Calculated properties

Task: estimate the r2SCAN meta-GGA result for monoclinic Mn₂Y₂C₃ [C2/m].
Answer: unit cell volume 179.8 Å³ and number of atoms in the cell 14

Task: estimate the mBEEF result for Hf2InAl [I-4m2].
Answer: volume of the conventional unit cell 159.1 Å³ and number of formula units Z 2

Q: What does vdW-DF-cx give for rhombohedral Y₃O [R3̄c]?
A: The cell volume V (hexagonal axes) is 538.6 Å³, the number of atoms in the cell is 24 and the volume per atom is 22.44 Å³.

Q: What does MACE-MPA-0 (machine-learned potential) give for trigonal ZnMgS₂ [P3m1]?
A: The volume of the conventional unit cell is 86.79 Å³ and the number of formula units Z is 1.

Q: What does r2SCAN meta-GGA give for monoclinic Co₆Pd₂GeSi₇ [Pm]?
A: The cell volume V is 199.0 Å³ and the number of atoms in the cell is 16.

Task: estimate the r2SCAN meta-GGA result for cubic VCa₃O₄ [Pm3̄m].
Answer: volume of the unit cell 101.9 Å³ and number of formula units Z 1

Q: What does DFT (PBEsol) give for tetragonal AgPd₅Si [P4/mmm]?
A: The unit-cell volume is 105.3 Å³ and the number of formula units Z is 1.

Task: estimate the DFT (PBEsol) result for Au4Ag2Cd3 [C2/m].
Answer: unit cell volume 324.0 Å³, number of formula units Z 2 and volume per atom 18.00 Å³

Q: What does HSE06 hybrid DFT give for orthorhombic IrMoRe₂Ta₄ [Pmmm]?
A: The cell volume is 129.5 Å³, the number of atoms in the cell is 8 and the volume per atom is 16.18 Å³.

Task: estimate the HSE06 hybrid DFT result for FePdSe4 [P21/c].
Answer: volume of the conventional unit cell (Z = 2) 218.9 Å³

Task: estimate the revPBE result for Cs2AgVS4 [Fddd].
Answer: unit cell volume (Z = 8) 2269 Å³

Q: What does r2SCAN meta-GGA give for trigonal Ti₂InLaSb₂O₁₂ [P312]?
A: The volume of the unit cell (18 atoms) is 227.3 Å³.

Q: What does r2SCAN meta-GGA give for hexagonal In₃PtPd₂Y₃ [P6̄2m]?
A: The unit cell volume is 196.2 Å³, the number of atoms in the cell is 9 and the volume per atom is 21.80 Å³.

Task: estimate the r2SCAN+D4 result for MoPt2-type Pt₂V.
Answer: volume of the conventional unit cell 86.58 Å³, number of atoms in the cell 6 and volume per atom 14.43 Å³

Q: What does DFT (PBE) give for cubic Ga₄Ni₉Cr₃ [Pm3̄m]?
A: The conventional cell volume is 192.5 Å³ and the number of formula units Z is 1.

Q: What does SevenNet-0 (machine-learned potential) give for rhombohedral BiLiO₃ [R3̄c]?
A: The conventional cell volume (hexagonal axes) is 380.6 Å³ and the number of formula units Z is 6.

Task: estimate the optB88-vdW result for Mn2FeCo [P4/mmm].
Answer: volume of the conventional unit cell 45.35 Å³ and number of atoms in the cell 4

Task: estimate the r2SCAN meta-GGA result for tetragonal TiGd₃O [P4̄m2] (remark: doubtful).
Answer: unit cell volume 113.9 Å³ and number of atoms in the cell 5

Task: estimate the MACE-MPA-0 (machine-learned potential) result for orthorhombic AlAgO₂.
Answer: volume of the conventional unit cell (Z = 4) 212.4 Å³

Q: What does r2SCAN+U give for triclinic MoVFeO₇ [P1̄]?
A: The unit-cell volume (20 atoms) is 287.6 Å³.

Task: estimate the optB88-vdW result for cubic Zn₄TeS₃ [P4̄3m].
Answer: volume of the unit cell 180.0 Å³ and number of formula units Z 1

Q: What does HSE06 hybrid DFT give for tetragonal ScLaAs [P4/nmm]?
A: The volume of the unit cell (Z = 2) is 149.8 Å³.

Task: estimate the DFT (PBE) result for 15R-ZnS [R3m].
Answer: volume of the conventional unit cell (hexagonal axes) 605.4 Å³ and number of formula units Z 15

Task: estimate the r2SCAN+rVV10 result for tetragonal MoGa₂O₆ [P4₂/mnm].
Answer: unit cell volume (18 atoms) 184.3 Å³ and volume per atom 10.24 Å³

Q: What does r2SCAN+D3(BJ) give for tetragonal ZnKRbO₂ [I4mm]?
A: The volume of the unit cell (Z = 2) is 211.3 Å³.

Q: What does PET-OMat-S (machine-learned potential) give for orthorhombic Co₂Ir₂Mo₃Ta [Fmm2]?
A: The unit cell volume (32 atoms) is 458.3 Å³.

Q: What does HSE06 hybrid DFT give for rhombohedral Pb₂AlNaO₆ [R3]?
A: The cell volume V (hexagonal axes) is 362.8 Å³ and the number of atoms in the cell is 30.

Task: estimate the DFT (PBEsol) result for tetragonal WHgO₄ [I4₁/a].
Answer: unit cell volume (Z = 4) 310.3 Å³ and volume per atom 12.93 Å³

Q: What does r2SCAN meta-GGA give for tetragonal CaRbAs [P4/nmm]?
A: The conventional cell volume (Z = 2) is 210.1 Å³.

Q: What does r2SCAN meta-GGA give for Ca2Ni7Rh3 [P6/mmm]?
A: The unit cell volume is 175.2 Å³ and the number of formula units Z is 1.

Q: What does PET-OMat-S (machine-learned potential) give for cubic CdZn₃S₄ [P4̄3m]?
A: The volume of the unit cell is 172.7 Å³ and the number of formula units Z is 1.

Q: What does r2SCAN meta-GGA give for trigonal Cu₅Pt₄Co₃ [P3m1]?
A: The volume of the unit cell (12 atoms) is 155.3 Å³ and the volume per atom is 12.94 Å³.